1. Hg₄SSeTe₂ [I-42m]: DFT-LDA cell volume 480.3 Å³, number of formula units Z 2
2. MnZn intermetallic [Pm-3m]: DFT (PBEsol) cell volume 25.43 Å³, number of atoms in the cell 2
3. GeO [Pca21]: rVV10 cell volume (8 atoms) 134.8 Å³
4. AgIn2Sn2 [Fmm2]: HISS cell volume 490.7 Å³, number of atoms in the cell 20
5. AgCuTi₂ intermetallic [P3m1]: r2SCAN meta-GGA cell volume 64.22 Å³, number of atoms in the cell 4, volume per atom 16.05 Å³
6. CuInGeSe4 [I-4]: HSE06+D3 cell volume 329.6 Å³, number of formula units Z 2, volume per atom 23.54 Å³
7. Mg2PCl [P-6m2]: DFT-LDA cell volume 86.92 Å³, number of atoms in the cell 4
8. Pd₂CuAg intermetallic [R-3m]: r2SCAN+rVV10 cell volume (hexagonal axes, Z = 3) 173.4 Å³
9. V3Sb2 [R-3m]: DFT (PBEsol) cell volume (hexagonal axes) 520.1 Å³, number of atoms in the cell 30
10. SbSi4Te5 [Immm]: r2SCAN+rVV10 cell volume 506.4 Å³, number of atoms in the cell 20
11. In₂Ga₂P₃As [Pmm2]: DFT (PBE) cell volume 194.1 Å³, number of formula units Z 1, volume per atom 24.26 Å³
12. Au₂GaSn₂Sb (gold gallium tin antimonide) [P-4m2]: MACE-MPA-0 (machine-learned potential) cell volume 149.8 Å³, number of formula units Z 1
13. La₄RhGe₂ (lanthanum rhodium germanide) [I-42d]: r2SCAN meta-GGA cell volume (Z = 4) 797.7 Å³
14. WNi₂Ru₂ intermetallic [C2/m]: DFT (PBEsol) cell volume (Z = 2) 126.6 Å³
15. NbPtGe (niobium platinum germanide) [Pnma]: r2SCAN meta-GGA cell volume (Z = 4) 192.4 Å³
16. Sr3ICl5 [R3m]: HSE06+D3 cell volume (hexagonal axes, 27 atoms) 816.8 Å³
17. KAlSbCl₇ [Cc]: DFT (PBE) cell volume (40 atoms) 1478 Å³
18. Mn3Co [P63/mmc]: r2SCAN meta-GGA cell volume 81.88 Å³, number of formula units Z 2
19. Ca₂NiSi₃ (calcium nickel silicide) [P-62m]: r2SCAN meta-GGA cell volume 352.8 Å³, number of formula units Z 3
20. CrIrSi2 [Pm-3m]: r2SCAN meta-GGA cell volume (Z = 4) 193.8 Å³, volume per atom 12.11 Å³
21. Ca₂ZrTiO₆ (calcium zirconium titanium oxide) [I4/m]: DFT (PBE) cell volume (20 atoms) 248.1 Å³
22. ScAl₃C₃ (scandium aluminum carbide) [P6₃/mmc]: HSE06 hybrid DFT cell volume (14 atoms) 161.3 Å³
23. TaO2 [I41/a]: DFT (PBEsol) cell volume 552.5 Å³, number of formula units Z 16, volume per atom 11.51 Å³
24. SrAu₂In₂ intermetallic [P4/nmm]: WC cell volume (Z = 2) 245.0 Å³